compound	space group	method	net magnetic moment [μB/formula unit]
Gd$_3$AlO$_6$	Cmc2$_1$, #36	r²SCAN	7.0
SbS	P2$_1$/c, #14	vdW-DF-cx	0.00
Lu$_2$TiTa$_2$Si$_4$	P4$_1$, #76	r²SCAN	0.00
Sb2TeS2	Pnma	r²SCAN+rVV10	0.00